1. Zr2Sn2S5Se3 in P3m1, at 4 GPa: r2SCAN+rVV10 computed smallest direct gap 1.462 eV
2. C2N2S2Se in Pnma, at 1 GPa: N12 computed smallest direct gap 2.236 eV
3. AlNbO4 in Pnc2: hybrid DFT (HSE06) computed smallest direct gap 5.024 eV
4. Ag2ZnAl2S5 in Cm: hybrid DFT (HSE06) computed smallest direct gap 2.356 eV
5. Ga7PSb6 in I-4m2: M06-2X computed smallest direct gap 3.051 eV
6. PbSiP2 in I-42d: HSE12s computed smallest direct gap 0.729 eV
7. C6H16Al2Cl4N2 in P-1: r2SCAN+D3(BJ) computed smallest direct gap 6.327 eV
8. Sr2PtO4 in Cmmm, on the lattice of Ca2PtO4: hybrid DFT (HSE06) computed smallest direct gap 2.903 eV